1. cesium lithium cerium chloride CsLiCeCl6 (P-31c): r2SCAN+rVV10 cesium 5p occupation number per atom 6.0, occupied Cs 5p band centre relative to the VBM -5.54 eV, cerium 5d occupation number per atom 2.0, cerium 4f occupation number per atom 0.9, occupied Ce 4f band centre relative to the VBM -0.53 eV, chlorine 3p occupation number per atom 5.5
2. GdOI (P4/nmm): r2SCAN+rVV10 gadolinium 5d occupation number per atom 1.4, occupied Gd 5d band centre relative to the VBM -2.98 eV, gadolinium 4f occupation number per atom 7.1, occupied Gd 4f band centre relative to the VBM -3.38 eV, oxygen 2p occupation number per atom 4.8, occupied O 2p band centre relative to the VBM -2.76 eV
3. potassium plutonium zirconium telluride K3PuZr2Te6 (C2/m): r2SCAN+rVV10 potassium 3p occupation number per atom 6.0, mean energy of the filled potassium 3p states measured from the Fermi level -15.29 eV, plutonium 6d occupation number per atom 2.2, plutonium 5f occupation number per atom 5.5, mean energy of the filled plutonium 5f states measured from the Fermi level -0.99 eV, zirconium 4d occupation number per atom 2.8
4. NaCu2CmF8 (I422): r2SCAN+U fluorine 2p occupation number per atom 5.6, occupied F 2p band centre relative to the VBM -3.55 eV
5. BaPt2Al9 (I41/amd): DFT (r2SCAN) barium 5p occupation number per atom 5.9, mean energy of the filled barium 5p states measured from the Fermi level -13.63 eV, platinum 5d occupation number per atom 9.0, mean energy of the filled platinum 5d states measured from the Fermi level -4.85 eV, aluminum 3p occupation number per atom 2.3, mean energy of the filled aluminum 3p states measured from the Fermi level -4.28 eV
6. Rb11O5I (C2/m): r2SCAN+rVV10 rubidium 4p occupation number per atom 6.0, occupied Rb 4p band centre relative to the VBM -11.33 eV, oxygen 2p occupation number per atom 5.4, occupied O 2p band centre relative to the VBM -0.44 eV, iodine 5p occupation number per atom 5.7, occupied I 5p band centre relative to the VBM -3.64 eV
7. barium samarium rhenium oxide Ba2SmReO6 (Fm-3m): DFT (r2SCAN) oxygen 2p occupation number per atom 5.0, mean energy of the filled oxygen 2p states measured from the Fermi level -4.43 eV
8. C2HAg2ClN2S2 (P21/c): r2SCAN+rVV10 silver 4d occupation number per atom 9.9, occupied Ag 4d band centre relative to the VBM -2.68 eV, carbon 2p occupation number per atom 2.4, occupied C 2p band centre relative to the VBM -6.32 eV, nitrogen 2p occupation number per atom 3.4, occupied N 2p band centre relative to the VBM -5.79 eV